With r2SCAN+U, we obtain for BaCuO2 (P3121) a spontaneous magnetization of 0.18 T.